Simulation summary

| crystal | space group | functional | result | expt. |
|---|---|---|---|---|
| InSc2Y | I-4m2 | DFT (r2SCAN) | energy above hull 79 meV/atom; cohesive energy 3.94 eV/atom; states at Fermi level 0.47 per eV per atom; unenhanced Sommerfeld coefficient 4.48 mJ/(mol K²); density 4.84 g/cm³ | - |
| Mn2Ca2P2N | C2/m | DFT (r2SCAN) | energy above hull 3 meV/atom; cohesive energy 4.24 eV/atom; states at Fermi level 0.19 per eV per atom; unenhanced Sommerfeld coefficient 3.08 mJ/(mol K²); density 3.70 g/cm³ | - |
| Cs3LiCu2Br8 | P-3m1 | r2SCAN+rVV10 | energy above hull 60 meV/atom; cohesive energy 3.00 eV/atom; states at Fermi level 0.46 per eV per atom; unenhanced Sommerfeld coefficient 15.1 mJ/(mol K²); density 4.23 g/cm³ | - |
| PdPt7Ge2Bi2 | I4/mmm | DFT (r2SCAN) | energy above hull 77 meV/atom; cohesive energy 4.93 eV/atom; states at Fermi level 0.50 per eV per atom; unenhanced Sommerfeld coefficient 14.2 mJ/(mol K²); density 14.41 g/cm³; formation energy with spin-orbit coupling -0.198 eV/atom | - |
| VPdMnSe4 | Cm | DFT (r2SCAN) | energy above hull 75 meV/atom; cohesive energy 3.84 eV/atom; states at Fermi level 0.50 per eV per atom; unenhanced Sommerfeld coefficient 8.19 mJ/(mol K²); density 6.17 g/cm³ | - |
| CrCa2O4 | I4/mmm | PBEsol+DMFT | electronic heat capacity coefficient γ 36.792 mJ/(mol K²) | - |
| ZrYSb | I4/mmm | r2SCAN+rVV10 | energy above hull 14 meV/atom; cohesive energy 5.33 eV/atom; states at Fermi level 0.93 per eV per atom; unenhanced Sommerfeld coefficient 6.57 mJ/(mol K²); density 6.65 g/cm³; formation energy with spin-orbit coupling -0.958 eV/atom | - |
| Zn2Fe5V3 | P4/nmm | PET-OMat, harmonic, at constant volume, on a structure that the potential relaxed and DFT didn't | harmonic heat capacity at 298 K by a learned potential 232 J/(mol K) | - |
| Gd3Al2 | P42/mnm | DFT (r2SCAN) | energy above hull 0.0 meV/atom; cohesive energy 4.26 eV/atom; states at Fermi level 0.52 per eV per atom; unenhanced Sommerfeld coefficient 6.15 mJ/(mol K²); density 6.58 g/cm³ | Gd3Al2 (phase not stated): density = 6.549 g/cm³ (X-ray density) |
| Ir2Ba2Si2B | C2/m | DFT (r2SCAN) | energy above hull 37 meV/atom; cohesive energy 5.60 eV/atom; states at Fermi level 0.33 per eV per atom; unenhanced Sommerfeld coefficient 5.46 mJ/(mol K²); density 7.55 g/cm³; formation energy with spin-orbit coupling -0.752 eV/atom | - |
| AuBiCaSe3 | P2_1/m | r2SCAN+rVV10 | energy above hull 95 meV/atom; cohesive energy 3.66 eV/atom; states at Fermi level 0.06 per eV per atom; unenhanced Sommerfeld coefficient 0.84 mJ/(mol K²); density 7.76 g/cm³; formation energy with spin-orbit coupling -0.837 eV/atom | - |
| Ag2ZnC2O6 | R-3 | DFT (r2SCAN) | isochoric heat capacity (50 K) 57 J/(mol K); isochoric heat capacity (100 K) 111 J/(mol K); isochoric heat capacity (200 K) 160 J/(mol K); isochoric heat capacity (298 K) 187 J/(mol K); isochoric heat capacity (600 K) 234 J/(mol K); isochoric heat capacity (1000 K) 256 J/(mol K) | - |
| 9R-RuBaO3 | - | DFT (r2SCAN) | energy above hull 0.0 meV/atom; cohesive energy 5.41 eV/atom; states at Fermi level 0.19 per eV per atom; unenhanced Sommerfeld coefficient 2.20 mJ/(mol K²); density 6.89 g/cm³ | - |
| ZnPt8 | I4/mmm | DFT (r2SCAN) | energy above hull 10 meV/atom; cohesive energy 5.39 eV/atom; states at Fermi level 0.86 per eV per atom; unenhanced Sommerfeld coefficient 18.36 mJ/(mol K²); density 19.93 g/cm³; formation energy with spin-orbit coupling -0.169 eV/atom | - |
| Zn2Ir2CaB | P4/mmm | DFT (r2SCAN) | energy above hull 38 meV/atom; cohesive energy 4.76 eV/atom; states at Fermi level 0.31 per eV per atom; unenhanced Sommerfeld coefficient 4.38 mJ/(mol K²); density 9.86 g/cm³; formation energy with spin-orbit coupling -0.502 eV/atom | - |
| In3ZnAg6 | P2_1/m | DFT (r2SCAN) | energy above hull 27 meV/atom; cohesive energy 2.62 eV/atom; states at Fermi level 0.26 per eV per atom; unenhanced Sommerfeld coefficient 6.1 mJ/(mol K²); density 9.45 g/cm³ | - |